Th3PoO8 (R-3m, #166) was studied in HSE, where its calculated Eg equals 4.9 eV.